Simulation summary

compound, symmetry, functional, remark, total magnetic moment per atom [Bohr magnetons per atom]
MnRuAs2, Pmn21, r²SCAN, -, 0.79
La5Co3, P-1, r²SCAN, -, 0.00
Ca1 Fe2 O3, "Immm, no. 71", GGA-PBEsol, -, 1.33
Cu1 Ti3, "Fm-3m, no. 225", HSE12s, "doubtful: the cells may be in different spin or electronic states, so their differences needn't come from the stated change", 1.27
Ir1 Mg1 O4, "P21/c, no. 14", r²SCAN, -, 0.00
Co1 H6 K2 Li1, "P-3m1, no. 164", r2SCAN+rVV10, -, 0.00
full-Heusler MnRh2Si, -, GGA-PBEsol, -, 1.14
Cr1 Pt6 V1, "P4/mmm, no. 123", BEEF-vdW, -, 0.50